| crystal | space group | system | functional | remark | result |
|---|---|---|---|---|---|
| Ge3Y5 | P63/mcm, hexagonal | dilute Ga solute | r2SCAN | it replaces Ge | heat of solution at saturation -0.02 eV; change of volume 2.9 Å³ per solute atom |
| ε-NTa | P-62m, hexagonal | dilute Co solute | r2SCAN | it replaces Ta | heat of solution at saturation 1.63 eV; change of volume -2.8 Å³ per solute atom; solute moment 2.0 μB |